[r2SCAN] MgHf2Zr (space group P4/mmm, no. 123): E_hull = 93 meV atom⁻¹, E_coh = 4.95 eV atom⁻¹, density of states at the Fermi level = 0.97 per eV per atom, unrenormalised electronic heat capacity coefficient = 9.12 mJ/(mol K²), ρ = 8.71 g/cc, energy of formation including the spin-orbit interaction = 0.078 eV atom⁻¹
[r2SCAN] Sr2Pt4InAs3 (space group P-4m2, no. 115): E_hull = 131 meV atom⁻¹, E_coh = 4.54 eV atom⁻¹, density of states at the Fermi level = 0.53 per eV per atom, unrenormalised electronic heat capacity coefficient = 12.6 mJ/(mol K²), ρ = 10.41 g/cc, energy of formation including the spin-orbit interaction = -0.784 eV atom⁻¹